Calculations on NiTaS$_5$ in Cmcm, orthorhombic with r²SCAN+rVV10 yield an rms displacement of S along the a axis at 298 K of 0.085 Å, a root-mean-square displacement of sulfur atoms along b at 298 K of 0.098 Å and an rms thermal displacement of S atoms parallel to c at 298 K of 0.093 Å.
With r²SCAN shifted to the HSE06 gap, we obtain for PuSr$_2$RbO$_5$ in Immm, orthorhombic a RI at 589 nm (along a) of 1.88, a real part of the refractive index for E ∥ b at 589 nm of 1.89 and a refractive index for 589 nm light polarised parallel to the c-axis of 1.98.